[DFT-r2SCAN] orthorhombic In₅Pd₃Ba in Cmcm: bare intraband plasma frequency ħω_p = 3.94 eV, smallest principal value of unscreened ħω_p = 3.12 eV, lowest-energy plasmon = 10.99 eV, −Re(ε)/Im(ε) at a wavelength of 633 nm = 0.75, solar absorptance at zero transmittance = 34 %, T_lum (film thickness 10 nm) = 38 %
[DFT-r2SCAN] La5Ga2Sn5 in C2/m: bare intraband plasma frequency ħω_p = 2.22 eV, smallest principal value of unscreened ħω_p = 2.02 eV, lowest-energy plasmon = 12.96 eV, solar absorptance at zero transmittance = 47 %, T_lum (film thickness 10 nm) = 26 %, spectral width of the indefinite-permittivity range = 0.00 eV